First-principles data

tantalum tungsten nitride TaWN₂ [P6̄m2, No. 187], (112̄0) facet, 8.7 Å thick
functional: DFT (r2SCAN)
electronic DOS in a window of about ±0.2 eV centered on the Fermi energy: 0.314 states/eV per atom

wurtzite zinc sulfide [P6₃mc, No. 186], +2% (0001) biaxial strain, out-of-plane dimension fixed
functional: DFT-PBE
wavenumber of the lowest-lying optical phonon at the Brillouin zone centre (negative if imaginary): 70.08 1/cm
ε_∞ (isotropic average): 5.878
expt.: unstrained ZnS (phase not stated): electronic permittivity = 5.2